First-principles data

At the r2SCAN with HSE06 band edges level, an In-on-Y antisite defect in YIn<sub>3</sub>S<sub>6</sub> in P2<sub>1</sub>/m (in the growth that favours it most) shows a defect formation energy at the valence band maximum (q = +2) of -0.35 eV, a defect formation energy at the valence band maximum (q = 0) of 1.08 eV, a defect formation energy at the valence band maximum (q = -1) of 2.55 eV and a defect formation energy at the valence band maximum (q = -2) of 4.20 eV.